According to r2SCAN shifted to the HSE06 gap, Li2ZnN2H2 in Pbcn has a refractive index at 589 nm (along a) of 2.02, a refractive index at 589 nm (along b) of 1.92 and a refractive index at 589 nm (along c) of 2.04.

At the r2SCAN+rVV10 shifted to the HSE06 gap level, Cs4La3CeS8 in R-3m shows a refractive index at 589 nm (across c) of 2.06 and a refractive index at 589 nm (along c) of 1.99.

At the r2SCAN+rVV10 shifted to the HSE06 gap level, Tl2BaPuBr8 in P2/m shows a refractive index at 589 nm (at 25° from c) of 1.92, a refractive index at 589 nm (at 12° from a) of 2.01 and a refractive index at 589 nm (along b) of 2.20.

At the r2SCAN+rVV10 shifted to the HSE06 gap level, Rb2Cd2Po2S in C2/m shows a refractive index at 589 nm (at 26° from c) of 2.77, a refractive index at 589 nm (at 58° from a) of 2.90 and a refractive index at 589 nm (along b) of 3.17.

According to r2SCAN+rVV10 shifted to the HSE06 gap, CsPdHBr6 in P-1 has a refractive index at 589 nm (at 37° from c) of 2.59, a refractive index at 589 nm (at 53° from c) of 2.73 and a refractive index at 589 nm (at 23° from a) of 3.62.

At the r2SCAN shifted to the HSE06 gap level, LiReO4 in P-1 shows a refractive index at 589 nm (at 37° from c) of 1.91, a refractive index at 589 nm (at 57° from c) of 1.92 and a refractive index at 589 nm (at 35° from b) of 1.93.

At the r2SCAN+rVV10 shifted to the HSE06 gap level, NaSrYCl6 in P-31c shows a refractive index at 589 nm (across c) of 1.70 and a refractive index at 589 nm (along c) of 1.68.

At the r2SCAN shifted to the HSE06 gap level, BaAgZnF6 in C2 shows a refractive index at 589 nm (at 41° from c) of 1.48, a refractive index at 589 nm (at 43° from a) of 1.58 and a refractive index at 589 nm (along b) of 1.64.